BaSrCu2As4 (space group Amm2) by r²SCAN -> wavelength of the reflectance dip 440 nm, reflectance R(λ_dip) 33 %
La3RhSn5 (space group P-62m) by r²SCAN -> wavelength of the reflectance dip 530 nm, reflectance R(λ_dip) 49 %
CrMnNiGa (space group F-43m) by r²SCAN -> wavelength of the reflectance dip 430 nm, reflectance R(λ_dip) 36 %
Mg3TiPt12 (space group P4/mmm) by r²SCAN -> wavelength of the reflectance dip 390 nm, reflectance R(λ_dip) 58 %
YPd3Ga4 (space group P4/mmm) by r²SCAN -> wavelength of the reflectance dip 400 nm, reflectance R(λ_dip) 46 %
YPdSn (space group P-62m) by r²SCAN -> wavelength of the reflectance dip 520 nm, reflectance R(λ_dip) 41 %
BaAu9Bi2 (space group R-3m) by r²SCAN -> wavelength of the reflectance dip 460 nm, reflectance R(λ_dip) 51 %
Ba3RhCu (space group P21/m) by r²SCAN -> wavelength of the reflectance dip 720 nm, reflectance R(λ_dip) 46 %
LiLaMg11 (space group C2/m) by r²SCAN -> wavelength of the reflectance dip 520 nm, reflectance R(λ_dip) 70 %
Sc4MgPd5 (space group P4/mmm) by r²SCAN -> wavelength of the reflectance dip 420 nm, reflectance R(λ_dip) 24 %
CoNiPdPt (space group I-4m2) by r²SCAN -> wavelength of the reflectance dip 700 nm, reflectance R(λ_dip) 66 %
Sc4Ni2CuGa (space group R-3m) by r²SCAN -> wavelength of the reflectance dip 620 nm, reflectance R(λ_dip) 33 %
CaLaBr4 (space group C2/c) by r2SCAN+rVV10 -> wavelength of the reflectance dip 410 nm, reflectance R(λ_dip) 8 %
IrSn4 (space group Ccce) by r²SCAN -> wavelength of the reflectance dip 630 nm, reflectance R(λ_dip) 56 %
CaAg3Ge2 (space group Immm) by r²SCAN -> wavelength of the reflectance dip 720 nm, reflectance R(λ_dip) 41 %
AgZnAl2 (space group P4mm) by r²SCAN -> wavelength of the reflectance dip 630 nm, reflectance R(λ_dip) 75 %
BaCoZnP (space group P4/nmm) by r2SCAN+rVV10 -> wavelength of the reflectance dip 520 nm, reflectance R(λ_dip) 45 %
MgCu4Ge2 (space group R-3m) by r²SCAN -> wavelength of the reflectance dip 480 nm, reflectance R(λ_dip) 45 %
Y5Ir4Pd (space group P4/mmm) by r²SCAN -> wavelength of the reflectance dip 440 nm, reflectance R(λ_dip) 31 %
Sr6In5Sn (space group Cmmm) by r²SCAN -> wavelength of the reflectance dip 540 nm, reflectance R(λ_dip) 51 %
Sr2Cu3ZnGe4 (space group P-4m2) by r²SCAN -> wavelength of the reflectance dip 480 nm, reflectance R(λ_dip) 32 %
Ti3Ni2Ga3 (space group P-62m) by r²SCAN -> wavelength of the reflectance dip 400 nm, reflectance R(λ_dip) 46 %
Hf2MoRu (space group P4/mmm) by r²SCAN -> wavelength of the reflectance dip 440 nm, reflectance R(λ_dip) 48 %
Y2AgSi2 (space group P4/mbm) by r²SCAN -> wavelength of the reflectance dip 700 nm, reflectance R(λ_dip) 38 %